r²SCAN+rVV10 run on amorphous In52Zn36Sn12 oxide (remark: a learned potential made the glass) finished: specific heat capacity in the harmonic approximation at 500 K = 0.454 J/g·K, specific heat capacity in the harmonic approximation at 600 K = 0.466 J/g·K
r²SCAN+rVV10 run on amorphous Al59Li34Si7 oxide (remark: a learned potential made the glass) finished: specific heat capacity in the harmonic approximation at 100 K = 0.289 J/g·K, specific heat capacity in the harmonic approximation at 150 K = 0.491 J/g·K, specific heat capacity in the harmonic approximation at 200 K = 0.664 J/g·K, specific heat capacity in the harmonic approximation at 250 K = 0.805 J/g·K, specific heat capacity in the harmonic approximation at room temperature = 0.915 J/g·K, specific heat capacity in the harmonic approximation at 400 K = 1.07 J/g·K
r²SCAN+rVV10 run on Al-Hf-O-N glass (cation ratio Al:Hf = 92:8, N/(N+O) = 0.5) (remark: a learned potential made the glass) finished: specific heat capacity in the harmonic approximation at 100 K = 0.175 J/g·K, specific heat capacity in the harmonic approximation at 150 K = 0.311 J/g·K, specific heat capacity in the harmonic approximation at 200 K = 0.436 J/g·K, specific heat capacity in the harmonic approximation at 250 K = 0.540 J/g·K, specific heat capacity in the harmonic approximation at room temperature = 0.623 J/g·K, specific heat capacity in the harmonic approximation at 400 K = 0.738 J/g·K
r²SCAN+rVV10 run on amorphous Si23Ge14Se63 (remark: a learned potential made the glass) finished: specific heat capacity in the harmonic approximation at 500 K = 0.362 J/g·K, specific heat capacity in the harmonic approximation at 600 K = 0.366 J/g·K
DFT-r2SCAN run on Co–Fe–B glass (49 at.% Co, 25 at.% Fe and 26 at.% B) (remark: a learned potential made the glass) finished: specific heat capacity in the harmonic approximation at 500 K = 0.512 J/g·K, specific heat capacity in the harmonic approximation at 600 K = 0.522 J/g·K
r²SCAN+rVV10 run on LaAlZrOx glass (La:Al:Zr = 53:41:6) (remark: a learned potential made the glass) finished: specific heat capacity in the harmonic approximation at 100 K = 0.186 J/g·K, specific heat capacity in the harmonic approximation at 150 K = 0.271 J/g·K, specific heat capacity in the harmonic approximation at 200 K = 0.335 J/g·K, specific heat capacity in the harmonic approximation at 250 K = 0.383 J/g·K, specific heat capacity in the harmonic approximation at room temperature = 0.419 J/g·K, specific heat capacity in the harmonic approximation at 400 K = 0.465 J/g·K
r²SCAN+rVV10 run on TiSiLaOx glass (Ti:Si:La = 63:24:13) (remark: a learned potential made the glass) finished: specific heat capacity in the harmonic approximation at 100 K = 0.227 J/g·K, specific heat capacity in the harmonic approximation at 150 K = 0.355 J/g·K, specific heat capacity in the harmonic approximation at 200 K = 0.458 J/g·K, specific heat capacity in the harmonic approximation at 250 K = 0.537 J/g·K, specific heat capacity in the harmonic approximation at room temperature = 0.598 J/g·K, specific heat capacity in the harmonic approximation at 400 K = 0.682 J/g·K
DFT-r2SCAN run on amorphous Fe56B16Si16P12 (remark: a learned potential made the glass) finished: specific heat capacity in the harmonic approximation at 500 K = 0.565 J/g·K, specific heat capacity in the harmonic approximation at 600 K = 0.577 J/g·K
r²SCAN+rVV10 run on ZnInGaSiOx glass (Zn:In:Ga:Si = 46:20:17:17) (remark: a learned potential made the glass) finished: specific heat capacity in the harmonic approximation at 500 K = 0.566 J/g·K, specific heat capacity in the harmonic approximation at 600 K = 0.587 J/g·K
r²SCAN+rVV10 run on amorphous Ti10Te90 oxide (remark: a learned potential made the glass) finished: specific heat capacity in the harmonic approximation at 100 K = 0.189 J/g·K, specific heat capacity in the harmonic approximation at 150 K = 0.262 J/g·K, specific heat capacity in the harmonic approximation at 200 K = 0.316 J/g·K, specific heat capacity in the harmonic approximation at 250 K = 0.356 J/g·K, specific heat capacity in the harmonic approximation at room temperature = 0.385 J/g·K, specific heat capacity in the harmonic approximation at 400 K = 0.424 J/g·K
r²SCAN+rVV10 run on Sb–Te glass (12 at.% Sb and 88 at.% Te) (remark: a learned potential made the glass) finished: specific heat capacity in the harmonic approximation at 500 K = 0.195 J/g·K, specific heat capacity in the harmonic approximation at 600 K = 0.196 J/g·K
r²SCAN+rVV10 run on amorphous B63Ca37 oxynitride with 24% N (remark: a learned potential made the glass) finished: specific heat capacity in the harmonic approximation at 100 K = 0.327 J/g·K, specific heat capacity in the harmonic approximation at 150 K = 0.489 J/g·K, specific heat capacity in the harmonic approximation at 200 K = 0.617 J/g·K, specific heat capacity in the harmonic approximation at 250 K = 0.722 J/g·K, specific heat capacity in the harmonic approximation at room temperature = 0.810 J/g·K, specific heat capacity in the harmonic approximation at 400 K = 0.948 J/g·K
DFT-r2SCAN run on amorphous Fe69Si17B14 (remark: a learned potential made the glass) finished: specific heat capacity in the harmonic approximation at 500 K = 0.525 J/g·K, specific heat capacity in the harmonic approximation at 600 K = 0.534 J/g·K
r²SCAN+rVV10 run on Si-B-Al-O-N glass (cation ratio Si:B:Al = 64:29:7, N/(N+O) = 0.64) (remark: a learned potential made the glass) finished: specific heat capacity in the harmonic approximation at 100 K = 0.197 J/g·K, specific heat capacity in the harmonic approximation at 150 K = 0.353 J/g·K, specific heat capacity in the harmonic approximation at 200 K = 0.497 J/g·K, specific heat capacity in the harmonic approximation at 250 K = 0.626 J/g·K, specific heat capacity in the harmonic approximation at room temperature = 0.736 J/g·K, specific heat capacity in the harmonic approximation at 400 K = 0.908 J/g·K
DFT-r2SCAN run on Ni–Ta–Al–P glass (80 at.% Ni, 9 at.% Ta, 5 at.% Al and 6 at.% P) (remark: a learned potential made the glass; some cells are partly ordered) finished: specific heat capacity in the harmonic approximation at 100 K = 0.205 J/g·K, specific heat capacity in the harmonic approximation at 150 K = 0.274 J/g·K, specific heat capacity in the harmonic approximation at 200 K = 0.311 J/g·K, specific heat capacity in the harmonic approximation at 250 K = 0.331 J/g·K, specific heat capacity in the harmonic approximation at room temperature = 0.344 J/g·K, specific heat capacity in the harmonic approximation at 400 K = 0.357 J/g·K
r²SCAN+rVV10 run on ZnGeSiInOx glass (Zn:Ge:Si:In = 42:30:20:8) (remark: a learned potential made the glass) finished: specific heat capacity in the harmonic approximation at 500 K = 0.616 J/g·K, specific heat capacity in the harmonic approximation at 600 K = 0.641 J/g·K